* PbF$_3$ in Fm$\bar{3}$m: PET-MAD-S 1.6 (machine-learned potential) cell volume V 738.2 Å³, number of formula units Z 8, volume per atom 23.07 Å³